Calculated properties

Within r2SCAN, monoclinic H4FeO2Br2 in C2/m is found to have a unit cell volume of 255.5 Å³ and a number of atoms in the cell of 18.

Within r2SCAN, rhombohedral Ca4Pt2Ag in R-3m is found to have a volume of the unit cell (hexagonal axes) of 519.5 Å³, a number of formula units Z of 3 and a volume per atom of 24.74 Å³.

Within r2SCAN+U, quadruple perovskite YCu3Fe4O12 in Im-3 is found to have a volume of the conventional unit cell of 399.6 Å³, a number of atoms in the cell of 40 and a volume per atom of 9.990 Å³.

Within PET-OMat-S (machine-learned potential), CeIr2P2 in I4/mmm is found to have a conventional cell volume (Z = 2) of 162.7 Å³ and a volume per atom of 16.27 Å³.

Within LDA, trigonal ScGeTe3 in P-31m is found to have a unit cell volume of 291.8 Å³ and a number of formula units Z of 2.

Within r2SCAN, Mg4BeSi10O25 in Ccc2 is found to have a cell volume (160 atoms) of 2210 Å³.

TlI in P21/m was studied in r2SCAN+rVV10+SOC, where its cell volume equals 151.2 Å³ and its number of formula units Z equals 2.

CaNi3O6 in C2/m was studied in r2SCAN+rVV10, where its unit cell volume equals 224.6 Å³ and its number of atoms in the cell equals 20.

Within PET-OMat-S (machine-learned potential), hexagonal HgS in P6_3mc is found to have a volume of the conventional unit cell of 323.9 Å³ and a number of atoms in the cell of 12.

Within PBEsol, tetragonal Co2Al3RuCu2 in I4mm (remark: doubtful: it relaxed to a cell whose proportions differ from the given one's by over 8%) is found to have a conventional cell volume of 194.6 Å³ and a number of atoms in the cell of 16.

Within r2SCAN+rVV10, triclinic C9H13CuIN9S3 in P-1 is found to have a cell volume V of 832.3 Å³ and a number of formula units Z of 2.

Within MACE-MPA-0 (machine-learned potential), monoclinic Hf2NbC3 in C2/m is found to have a unit cell volume of 145.7 Å³ and a number of atoms in the cell of 12.

LaCoIrGe2 in I-4m2 was studied in PBEsol, where its unit cell volume equals 175.1 Å³ and its number of atoms in the cell equals 10.

monoclinic Mg2NiO3 in C2/m was studied in r2SCAN, where its cell volume equals 220.6 Å³ and its number of atoms in the cell equals 24.

Within r2SCAN, rhombohedral LaCoO3 is found to have a cell volume V (hexagonal axes, Z = 6) of 330.3 Å³ and a volume per atom of 11.01 Å³.

Within MACE-MPA-0 (machine-learned potential), tetragonal Nb3Co4Al in P4/mmm is found to have a volume of the conventional unit cell (Z = 1) of 109.6 Å³.

rhombohedral Si5GeN8 in R-3m was studied in PBE, where its volume of the conventional unit cell (hexagonal axes) equals 366.8 Å³, its number of formula units Z equals 3 and its volume per atom equals 8.734 Å³.

Within PBEsol+D3, Ge3Si3N8 in Pm is found to have a cell volume of 160.5 Å³, a number of formula units Z of 1 and a volume per atom of 11.46 Å³.

Within r2SCAN, orthorhombic InGa2AlSb4 in Pmm2 is found to have a cell volume V (8 atoms) of 244.0 Å³.

rhombohedral HgMg4Se2Te3 in R3m was studied in SevenNet-0 (machine-learned potential), where its cell volume (hexagonal axes) equals 954.6 Å³ and its number of formula units Z equals 3.

Within LDA, orthorhombic Ga2AlN3 in Imm2 is found to have a volume of the unit cell of 130.1 Å³ and a number of formula units Z of 2.

B2PAs in I-42d was studied in PBEsol+D3, where its volume of the unit cell equals 198.0 Å³ and its number of atoms in the cell equals 16.

Within PBE, tetragonal Ti2CoCu in P4/nmm is found to have a volume of the unit cell (Z = 2) of 111.9 Å³ and a volume per atom of 13.99 Å³.

Within LAK, cubic RuRhGa2 in Fm-3m is found to have a volume of the conventional unit cell of 225.0 Å³ and a number of atoms in the cell of 16.